Computed values

According to HSE, alpha-Sr2CrO4 (space group I4/mmm) has a sizes of the largest moments within atomic spheres (Cr) of 1.68 μB.

According to vdW-DF2, La5 Pt1 Zn4 (101) (space group P4/mmm, No. 123) (slab thickness = 14.5 Å) has a density of states within about 0.2 eV of the Fermi level of 1.110 states/eV per atom.

At the HSE06 + spin-orbit coupling level, free holes in Mg1 Nb4 O10 (space group P1, No. 1) shows a highest power factor over relaxation time (300 K) of 15 ×10¹⁰ W/(m K² s), a highest power factor over relaxation time (600 K) of 21 ×10¹⁰ W/(m K² s) and a highest power factor over relaxation time (900 K) of 20 ×10¹⁰ W/(m K² s).

According to r²SCAN, Ba1 O7 Rb2 Ta2 (space group I4/mmm, No. 139) has a hole mass (in the ab plane) of 2.5 m_e.

At the GGA-PBEsol level, As2 Ba1 Ir1 (space group R-3m, No. 166) shows an elastic Debye temperature of 260.9 K.

According to r²SCAN, Mg5Au6Ga (space group Immm) has an absorption of a small sphere in water (400 to 700 nm) of 7.7 μm²/μm³ and an absorption of a small sphere in water (700 to 1350 nm) of 2.2 μm²/μm³.

According to r2SCAN+rVV10, Ag2 Au1 Cl8 Pb1 (space group P2/m, No. 10) has a magnetic moment of 0.09 μB per atom.

According to r²SCAN, ScZr2Au (space group Immm) has a log moment slope with log volume of 7.29 and a hydrostatic bulk modulus of 93.4 GPa.

According to r²SCAN, Al1 Mg2 Sc1 (space group I4/mmm, No. 139) has a density of 2.410 g/cm³, a mean distance to the nearest neighbour of 2.981 Å, a lattice constant a of 4.477 Å, a lattice constant c of 16.57 Å and a mean distance from the Al site to its 8 nearest neighbours of 2.922 Å.

At the MACE-MPA-0 (machine-learned potential) level, Ag3 Mn1 Se4 (100) (space group I-42m, No. 121) (slab thickness = 5.8 Å) shows a surface energy of 0.23 J/m².

According to HSE, a neutral Sb-on-Ga antisite in GaBAsSb (space group Pmm2) (32-atom cell) has a density of states within about 0.4 eV of the Fermi level of 0.124 states/eV per atom.

At the r²SCAN level, O9 Pb3 Ti1 Zr2 (space group Cm, No. 8) (remark: signs depend on the cell's orientation) shows an electrons' part of the Pockels coefficient (r11) of -0.58 pm/V, an electrons' part of the Pockels coefficient (r51) of 0.81 pm/V, an electrons' part of the Pockels coefficient (r42) of 0.96 pm/V, an electrons' part of the Pockels coefficient (r23) of 0.93 pm/V, an electrons' part of the Pockels coefficient (r33) of 0.03 pm/V and an electrons' part of the Pockels coefficient (r53) of -0.13 pm/V.

At the SOGGA level, a neutral B vacancy in Co8NiB2Si4 (space group I-42m) (30-atom cell) shows a density of states within about 0.4 eV of the Fermi level of 0.964 states/eV per atom.

At the PBEsol+D3(BJ) level, Al3 As2 In1 N2 (space group P3m1, No. 156) ([1-100]–[11-20] shear strain: +1.2%) shows a density of states within about 0.2 eV of the Fermi level of 0.075 states/eV per atom.

At the r2SCAN+rVV10 level, Np2 Rb3 Sc1 Te6 (space group C2/m, No. 12) shows an effective density of valence states at 300 K of 9.4e+18 per cm³, a distance to the next valence band of its spin of 0.12 eV and a distance to the valence top of the other spin of 0.87 eV.

At the r²SCAN level, Cu9Se8 (space group P1) shows a states at the Fermi level per eV per atom of its element (Cu 3d) of 0.52 and a states at the Fermi level per eV per atom of its element (Se 4p) of 0.93.

At the r2SCAN with the coupling to phonons level, Ca2 In1 Rh3 (space group P63/mmc, No. 194) (spin-orbit: if heavy) shows a Sommerfeld coefficient γ in r2SCAN, with any correction for spin-orbit coupling of 11.26 mJ/(mol K²).

According to PET-OMat-S (machine-learned potential), BaMgZrSe4 (space group P4/nbm) (+0.8% biaxial strain in the (001) plane) has a lowest optical phonon at the zone centre (negative if imaginary) of 35.37 cm⁻¹.

According to r²SCAN, Sr(OH)Cl (space group P63mc) has a quadrupole coupling size (O) of 7.84 MHz, a highest NQR line (O) of 2.35 MHz, a field gradient Vzz (H) of 4.42 ×10²¹ V/m², a field gradient's asymmetry (H) of 0.00, a quadrupole coupling size (H) of 0.305 MHz and a highest NQR line (H) of 0.229 MHz.

At the r2SCAN+rVV10 level, amorphous Ge21As18Te47Se14 (remark: a learned potential made the glass) shows a harmonic heat capacity (500 K) of 0.246 J/(g K) and a harmonic heat capacity (600 K) of 0.248 J/(g K).

According to HSE06 + spin-orbit coupling, n-type carriers in sodium yttrium borohydride (space group Cmcm, No. 63) has a Seebeck coefficient at 600 K (doping 1e+18 per cm³) of -628 μV/K, a Seebeck coefficient at 600 K (doping 1e+19 per cm³) of -430 μV/K, a Seebeck coefficient at 600 K (doping 1e+20 per cm³) of -236 μV/K and a Seebeck coefficient at 600 K (doping 1e+21 per cm³) of -79 μV/K.

According to r²SCAN, Ca1 Ga1 Mg1 Pt1 (space group Amm2, No. 38) has a wavelength (dip in reflectance) of 520 nm and a reflectance (dip in reflectance) of 47 %.

At the r2SCAN+rVV10 level, Ba1 N1 (space group C2/m, No. 12) shows an electrons per atom (filled shells, Ba 5p) of 5.9, a band centre from the valence band top (filled shells, Ba 5p) of -12.64 eV, an electrons per atom (filled shells, N 2p) of 4.1 and a band centre from the valence band top (filled shells, N 2p) of -2.30 eV.

According to r²SCAN, As1 Rh1 Zr1 (space group F-43m, No. 216) (remark: signs depend on the cell's orientation) has a piezoelectric strain coefficient (d14) of 1.3 pC/N.

According to r²SCAN, beryllium (space group Im-3m, No. 229) has a wavelength (dip in reflectance) of 550 nm and a reflectance (dip in reflectance) of 39 %.

According to r2SCAN+rVV10, Tl2CmP2S7 (space group C2/m, No. 12) has a mean Bader charge (Tl) of 0.70 e, a mean Bader charge (Cm) of 1.89 e, a mean Bader charge (P) of 1.52 e and a mean Bader charge (S) of -0.90 e.

At the r²SCAN level, Ag2 Al1 La8 (space group C2/m, No. 12) shows an elastic constant (C44) of 22.5 GPa, an elastic constant (C55) of 9.5 GPa, an elastic constant (C66) of 19.1 GPa, an elastic constant (C15) of -2.0 GPa, an elastic constant (C25) of -5.2 GPa and an elastic constant (C35) of 1.4 GPa.

According to r²SCAN, Co8 Hf1 Sc3 (space group R3m, No. 160) has a site moments (Hf) of -0.36 μB.

At the r²SCAN level, ZnInF3 (space group Pm-3m) shows an electron effective mass of 0.48 electron masses.

According to r²SCAN, Mg2 S1 Te3 Zn2 (space group Pmm2, No. 25) has a lowest optical phonon at the zone centre (negative if imaginary) of 49.08 cm⁻¹, a mean electronic relative permittivity of 5.971 and a long-wavelength refractive index (mean over directions) of 2.444.

At the r²SCAN level, K1 O5 Pa1 V1 (space group C2/c, No. 15) shows a field gradient Vzz (K) of 3.00 ×10²¹ V/m², a field gradient's asymmetry (K) of 0.80, a quadrupole coupling size (K) of 4.37 MHz, a highest NQR line (K) of 2.41 MHz, a field gradient Vzz (V) of 5.55 ×10²¹ V/m² and a field gradient's asymmetry (V) of 0.69.

At the r2SCAN+rVV10 level, rhombohedral indium fluoride (01-12) on tetragonal Ga2AsP(100) [zincblende (110)] shows a work of separation of 0.823 J/m², a shortest distance across of 1.90 Å and an interface dipole of 0.224 eV.